V(CO3)2 (P-1) / r2SCAN+U+rVV10 / net spin moment 0.00 μB/atom
AlTh$_{2}$ (I4/mcm) / DFT-r2SCAN / crystal density 9.63 g/cm^3 / energy above the lowest-energy combination of other phases -6 meV/atom / cohesive energy (E$_{coh}$) 5.41 eV atom⁻¹ / N(E$_{F}$) 0.95 per eV per atom [experimental value: density = 9.604 g/cm³ (X-ray density)]
As$_{3}$Sn (Pmm2) / DFT-r2SCAN / average Sn Bader charge 0.71 e / average As Bader charge -0.24 e
BaYPd2Ga2 (P-3m1) / DFT-r2SCAN / interband part of Im ε(ω) at a photon energy of 0.5 eV 70 / interband part of Im ε(ω) at a photon energy of 0.75 eV 38 / interband part of Im ε(ω) at a photon energy of 1 eV 24 / interband part of Im ε(ω) at a photon energy of 1.25 eV 15 / interband part of Im ε(ω) at a photon energy of 1.5 eV 15 / interband part of Im ε(ω) at a photon energy of 2 eV 8.9
Ge$_{4}$Ta$_{2}$Ti$_{3}$Zr (Amm2) / PET-OMat-S (machine-learned potential) / Hill-averaged shear modulus G$_{H}$ 88.76 GPa / E$_{VRH}$ 221.8 GPa / max. Γ phonon freq. (computed cell) 304.3 1/cm / E$_{mix}$ (ref. Ti$_{2}$TaGe$_{2}$ and Zr$_{2}$TaGe$_{2}$, both P4/mbm) 16.37 meV/atom / VRH Poisson's ratio 0.249 / polycrystalline longitudinal elastic wave velocity v$_{l}$ 5.521 km/s
LiSbS2 (R-3), (13-44) surface, ending in 0.333333 Li (out of LiSbS2) over Li0.666667SbS2 (out of LiSbS2) and LiSbS2, from the bulk band edges / DFT-r2SCAN / conduction band minimum below the vacuum level 3.74 eV
BaSrMnS3 (Pnma), at 300 K / r2SCAN+rVV10 / median heat-carrier speed in the least thermally conductive direction 1.7 km/s / median heat-carrier lifetime in the least thermally conductive direction 7.4 ps
Ag$_{3}$AlSc$_{4}$ (P4/mmm) / DFT-r2SCAN / elastic stiffness C11 114 GPa / elastic stiffness C12 73.6 GPa / elastic stiffness C13 75.5 GPa / elastic stiffness C33 108 GPa / elastic stiffness C44 57.2 GPa / elastic stiffness C66 57.7 GPa
Tl3OBr (P63/mmc) / r2SCAN with spin–orbit coupling / SOC-induced valence-band spin splitting 0.00 meV / valence-band spin-splitting coefficient α 0.00 eV Å / conduction-band spin splitting Δ$_{c}$ 0.00 meV / spin-splitting coefficient α$_{CB}$ 0.00 eV Å
Al2SbSe4 (P4/nnc) / r2SCAN+rVV10 / elastic stiffness C11 53.6 GPa / elastic stiffness C12 2.3 GPa / elastic stiffness C13 12.3 GPa / elastic stiffness C33 95.0 GPa / elastic stiffness C44 21.5 GPa / elastic stiffness C66 15.1 GPa
MgGa4S7 (Pmn21) / DFT-r2SCAN / Ga 4s orbital occupancy per atom 1.0 / VBM-referenced center of mass of the occupied Ga 4s partial DOS -7.28 eV / Ga 4p orbital occupancy per atom 1.7 / S 3p orbital occupancy per atom 4.7 / VBM-referenced center of mass of the occupied S 3p partial DOS -2.08 eV
SrFeSbO5 (Pbam) / DFT-r2SCAN / net spin moment 0.00 μB/atom